First-principles data

When silver lead bromide (AgPb₂Br₅) in C2/c is calculated with r²SCAN and r²SCAN+rVV10, the wavenumber of the highest-lying longitudinal polar phonon is 155 1/cm.
When La5Sn2 in C2/c is calculated with DFT (r2SCAN), the shortest La–La distance is 3.27 Å and the minimum La–Sn interatomic distance is 3.28 Å.